DFT results

formula & symmetry & method & result \\
\hline
trigonal ZnIn2GeO6 & P-3m1 & r2SCAN+D3(BJ) & conventional cell volume 124.0 Å³; number of atoms in the cell 10 \\
orthorhombic CrSb2 & Fdd2 & SevenNet-0 (machine-learned potential) & conventional cell volume 548.1 Å³; number of atoms in the cell 24 \\
rhombohedral LiPbSeI & R3m & rMS-RPBEl & conventional cell volume (hexagonal axes) 358.8 Å³; number of atoms in the cell 12 \\
orthorhombic TiSn7O16 & Fmmm & HSE06 & conventional cell volume 1134 Å³; number of atoms in the cell 96 \\